Simulation summary

PBEsol predicts that half-Heusler ZrPdPb (space group F-43m, no. 216) has a cell volume of 261.2 Å³ and a number of formula units Z of 4. MACE-MPA-0 (machine-learned potential) gives La3Al4Ge2 (space group C2/m, no. 12) a cell volume (Z = 2) of 436.4 Å³. r2SCAN predicts that Ba2BiFeS5 (space group Pnma, no. 62) has a cell volume of 977.4 Å³, a number of atoms in the cell of 36 and a volume per atom of 27.15 Å³. r2SCAN+SOC gives In3GaAlP5 (space group Cm, no. 8) a cell volume of 468.8 Å³, a number of formula units Z of 2 and a volume per atom of 23.44 Å³. r2SCAN gives Ga4N3As (space group Cm, no. 8) a cell volume of 221.8 Å³ and a number of atoms in the cell of 16. r2SCAN predicts that nickel indium sulfide (NiIn2S4) (space group Imma, no. 74) has a cell volume (Z = 4) of 586.0 Å³. PBEsol predicts that HgSnS (space group P21/m, no. 11) has a cell volume of 156.1 Å³ and a number of atoms in the cell of 6. LDA gives magnesium telluride (MgTe) (space group P-3m1, no. 164) a cell volume of 125.2 Å³ and a number of atoms in the cell of 4. HSE06 gives CsVTeO6 (space group Ima2, no. 46) a cell volume of 512.3 Å³, a number of formula units Z of 4 and a volume per atom of 14.23 Å³. r2SCAN+D3(BJ)-ATM predicts that zinc molybdate (ZnMoO4) (space group P21/c, no. 14) has a cell volume of 623.5 Å³ and a number of formula units Z of 4. r2SCAN predicts that Y2Pt3Si (space group Cm, no. 8) has a cell volume of 230.0 Å³ and a number of formula units Z of 2. SevenNet-0 (machine-learned potential) gives AgIn2F7 (space group R-3m) a cell volume (hexagonal axes, Z = 3) of 420.4 Å³. MACE-MPA-0 (machine-learned potential) gives YScSb2O8 (space group I-4m2, no. 119) a cell volume (Z = 2) of 342.5 Å³ and a volume per atom of 14.27 Å³. r2SCAN predicts that CaAl2ZrO6 (space group P4/mmm, no. 123) has a cell volume of 97.21 Å³ and a number of atoms in the cell of 10. r2SCAN gives Ba3ZrNb2O9 (space group P63/mmc, no. 194) a cell volume (Z = 2) of 438.0 Å³. HSE06 gives cinnabar-type CdTe (space group P3121) a cell volume of 188.4 Å³ and a number of formula units Z of 3.